Simulation summary

At the r²SCAN level, CoNi2Zn3 (Cmmm) shows an elastic stiffness C11 of 240 GPa, an elastic stiffness C12 of 99.0 GPa, an elastic stiffness C13 of 143 GPa, an elastic stiffness C22 of 243 GPa, an elastic stiffness C23 of 144 GPa and an elastic stiffness C33 of 172 GPa.

According to mBEEF, Sr2Zn4InAl3 (C222) has a density of states within about 0.4 eV of the Fermi energy of 0.363 states/eV per atom.

At the r2SCAN+rVV10 level, CsTmSnCl₆ (P312) (remark: 4f levels left out) shows an energy above hull (E_hull) of 55 meV/atom, a mass density of 3.26 g/cm³ and a ΔHf (incl. SOC) of -2.119 eV/atom.

According to PET-OMAD-S (machine-learned potential), Sc₄Tl₄Te₇Se (R3m) has a lowest q = 0 optical phonon frequency ν_opt (minus sign if imaginary) of 23.81 cm^-1.

According to r²SCAN, Y₃Ag₃TiS₈ (R3̄m) has an energy above hull (E_hull) of 65 meV/atom, an atomization energy per atom of 4.77 eV/atom and a mass density of 4.47 g/cm³.

At the LDA level, Zn3Al (Imm2) shows a density of states within about 0.2 eV of the Fermi energy of 0.333 states/eV per atom and a mean magnitude of the group velocity on the Fermi surface of 11.13 10⁵ m/s.

At the r²SCAN level, Zr₂TlC MAX phase (101̄0) shows a specific surface energy of 1.70 J/m2.

At the r2SCAN+SOC level, holes in Y₂Se₃ (C2/m) shows a peak thermoelectric power factor per relaxation time at 300 K of 5.4 ×10¹⁰ W/(m K² s), a peak thermoelectric power factor per relaxation time at 600 K of 15 ×10¹⁰ W/(m K² s) and a peak thermoelectric power factor per relaxation time at 900 K of 26 ×10¹⁰ W/(m K² s).

According to r²SCAN, Na₃Zn₂RuO₆ (C2/m) has a conduction-band effective mass along b of 1.5 mₑ and an electron effective mass along a of 4.2 mₑ.

At the r2SCAN shifted to the HSE06 gap level, Sr₂IO₅ (C2) shows a nc(589 nm) of 0.19, a nb(589 nm) of 1.71 and a RI (589 nm, ⊥ bc plane) of 1.83.

According to Boltzmann equation in the hybrid HSE06, with Se's mass set to 200.6, Y₂GaSe (Cmcm) (temperature: 300, grain: 20, mass of: Se, mass: 200.6) (remark: without scattering by electrons; metallic, and in good metals electrons carry most of the heat; the lattice part leaves out scattering by electrons, so may be too high) has a BTE-calculated LTC along the b axis at 300 K using the HSE06 hybrid functional with one element assigned a different mass of 4.44 W/(m K), a c-axis κL at 300 K (HSE06, phonon BTE, one element's mass modified) of 12.26 W/(m K) and a mean LTC at 300 K and 20 nm grain size from BTE calculations with the HSE06 hybrid functional after changing one element's atomic mass of 3.76 W/(m K).

According to r²SCAN, LaMnRu (Imma) has a principal EFG component Vzz at the La site of 11.4 ×10²¹ V/m², a η of the EFG at La of 0.06, a La quadrupolar coupling constant CQ (absolute value) of 56.9 MHz, a highest pure quadrupole resonance frequency of lanthanum of 12.2 MHz, a principal EFG component Vzz at the Mn site of -8.09 ×10²¹ V/m² and a η of the EFG at Mn of 0.69.

According to r2SCAN+rVV10, Ba7InSb2O2 (I4/mmm) has a principal EFG component Vzz at the In site of -11.6 ×10²¹ V/m², a η of the EFG at In of 0.63, an In quadrupolar coupling constant CQ (absolute value) of 217 MHz, a highest pure quadrupole resonance frequency of indium of 35.0 MHz, a principal EFG component Vzz at the Sb site of -6.00 ×10²¹ V/m² and a η of the EFG at Sb of 0.15.

According to r2SCAN+rVV10 with HSE06 band edges, a substitutional Co impurity at the Mg site in MgZnSe₂ (Pmn2₁) has a ZPL energy for hole capture by the -1 charge state of 2.63 eV, a reorganization energy for hole capture by the q = -1 defect of 0.24 eV, an avg. phonon energy (h⁺ capture at q = -1) of 27 meV, a Huang–Rhys factor (lower bound) for hole capture in the -1 charge state of 9.0, a ΔEb (classical, nonradiative hole capture, q = -1) of 5.85 eV and a peak photon energy emitted if hole capture by the -1 charge state is radiative of 2.39 eV.

According to r2SCAN+SOC, holes in RbSnIO₆ (P6₃22) (remark: The holes are so heavy that they may hop rather than move in bands, which the calculation assumes) has a Seebeck coefficient S at T = 300 K and doping concentration 1e+18 cm⁻³ of 722 μV/K, a Seebeck coefficient S at T = 300 K and doping concentration 1e+19 cm⁻³ of 523 μV/K, a Seebeck coefficient S at T = 300 K and doping concentration 1e+20 cm⁻³ of 327 μV/K and a Seebeck coefficient S at T = 300 K and doping concentration 1e+21 cm⁻³ of 143 μV/K.

According to r²SCAN, CaThH₄ (P4/mmm) has a DOS at the Fermi level (SOC included) of 0.24 per eV per atom.

According to r²SCAN, a neutral Ni vacancy in eta-TiNi₃ (site 6g at 0.5 0 0, Ni-rich) has a formation energy before relaxation of 2.03 eV and a change in total magnetization of 0.0 μB.

At the HSE06+SOC level, Ag₅(AsO₄)F₂ (Amm2) shows an undoped Seebeck coefficient α at 600 K (scattering rate ∝ DOS) of -947 μV/K and an undoped Seebeck coefficient α at 900 K (scattering rate ∝ DOS) of -636 μV/K.

According to r2SCANh, Ag₂GeTe₃ (Cmc2₁) has a volume of 31.3 A^3/atom.

At the r²SCAN level, Ga₇Ru(BF₄)₈ (010) (P1) (remark: may be polar) shows a specific surface energy of 0.14 J/m2.

At the r²SCAN level, TiNi15Si4 (P4/mmm) shows a volume of 10.6 A^3/atom.

At the r²SCAN level, BaPt₂Sn₂ (C2/m) shows a colour parameter L* of 75, a CIELAB red-green coordinate a* of 5, a CIELAB b* (+ yellow, − blue) of 12 and a chroma C* of 13.

At the r²SCAN level, Ta₂Nb₂In (I4/mmm) shows a net magnetic moment μ of 0.00 Bohr magnetons per atom.

At the r2SCAN+U+rVV10 level, Cs2VI2Br4 (I4/mmm) shows a magnetization of 0.036 T.

According to r²SCAN, Fe3PtAl4 (P4/mmm) has a normalized volume derivative of the magnetic moment, (V/M)(dM/dV) of 2.20 and a bulk modulus under hydrostatic loading of 138 GPa.

At the r²SCAN level, Cr₃P (Pm3̄n) (remark: metallic, and in good metals electrons carry most of the heat) shows a ratio of bulk to shear moduli (K/G) of 1.39, a longitudinal elastic wave velocity (vl) of 7.80 km s⁻¹, a sound velocity vT (shear mode) of 4.73 km s⁻¹, an average speed of sound of 5.22 km s⁻¹, a TD of 703 K and a κL,min of 2.0 W/(m K).

According to r2SCAN with HSE06 band edges, a native S interstitial in spinel ZnSc₂S₄ has a full width at half maximum of the emission band at 300 K for electron capture at charge +1 of 0.38 eV.

According to isotropic Eliashberg theory in r2SCAN, TiNb₂Mo (F4̄3m) (spin-orbit: if heavy) has a r2SCAN-based isotropic Migdal–Eliashberg critical temperature corrected for spin-orbit interaction where applicable of 17.7 K.

According to r²SCAN, Th₃Am₂O₉ (I4̄m2) has a net magnetic moment μ of 0.86 Bohr magnetons per atom.

At the DD-RSH-CAM level, a P vacancy in Ca₃Ga₂P₄ (C2/c) (site 8f at 0.15 0.09 0.94) (remark: further charges may be stable) shows a (+/0) donor level above the valence band of 0.93 eV, a (+/0) donor level below the conduction band of 0.90 eV, a (0/−) acceptor level above the valence band of 1.01 eV, a (0/−) acceptor level below the conduction band of 0.82 eV, a (−/3−) transition level above the valence band of 1.79 eV and a (−/3−) transition level below the conduction band of 0.05 eV.

At the r2SCAN+U level, SrCrF₆ (100) (C2/m) (terminated by F over 2 F, from the bulk band edges) shows a CBM depth below vacuum of 7.06 eV.

According to r²SCAN, MgRhAl₂ (Cmcm) has a ⟨V_Bader⟩(Mg) of 6.3 Å3, a ⟨V_Bader⟩(Rh) of 35.8 Å3 and a ⟨V_Bader⟩(Al) of 12.3 Å3.